{"formula": "In2Al3P5", "sg": "R-3m", "xc": "PBEsol", "unit cell volume (hexagonal axes) [Å³]": 530.7, "number of atoms in the cell": 30}
{"formula": "Mn3VTe4", "sg": "P63/mmc", "xc": "r2SCAN+rVV10", "unit cell volume (Z = 2) [Å³]": 380.6}
{"formula": "PbBa3S4", "sg": "No. 47", "xc": "r2SCAN+rVV10", "unit cell volume [Å³]": 248.2, "number of formula units Z": 1}
{"formula": "SnTiZr2S8", "sg": "No. 164", "xc": "rev-vdW-DF2", "unit cell volume (12 atoms) [Å³]": 260.2, "volume per atom [Å³]": 21.69}